Simulation summary

At the r²SCAN level, a neutral Fe-on-Co antisite (Fe_Co) in lanthanum iron cobalt boride LaFeCoB2 (I-4m2) (25-atom simulation cell) shows an average nearest-neighbor outward relaxation at the defect site of -0.014 Å and a largest displacement magnitude among host-lattice atoms of 0.015 Å.
At the r2SCAN+rVV10 level, the sodium lead protactinium selenide Na2Pb3PaSe6 (C2/m) shows an electron DOS effective mass of 3.1 m_0, an effective density of states in the conduction band at 300 K of 1.4e+20 cm⁻³, an energy of the next same-spin conduction band above the lowest conduction band of 0.02 eV, a separation between the spin-up and spin-down conduction band minima of 0.20 eV, a density of states effective mass of holes of 16 m_0 and an effective valence band density of states (300 K) of 1.6e+21 cm⁻³.
At the DD-r2SCANH level, the barium gallium selenide BaGa2Se4 (Cccm) (biaxially strained by +1.5% in the (010) plane) shows a calculated min. direct gap of 3.459 eV.
At the PET-OMAD-S (machine-learned potential) level, In4Al2P5As (P3m1) (biaxially strained by -0.8% in the (0001) plane) shows a mean atomic volume of 23.8 Å^3/atom.